DFT results

## Y5ErO9 (P31m), middle pair
MS-PBEl results
remark: doubtful: it includes the strain energy of another functional's geometry
binding energy Eb of the defect pair (negative for attraction): -0.095 eV

## Fe9Ge8Re (No. 189), far pair
DFT-PBEsol results
remark: doubtful
binding energy Eb of the defect pair (negative for attraction): -0.204 eV

## Al11Cu6GaIr6 (No. 8), far pair
HISS results
remark: doubtful: it includes the strain energy of another functional's geometry
binding energy Eb of the defect pair (negative for attraction): 0.011 eV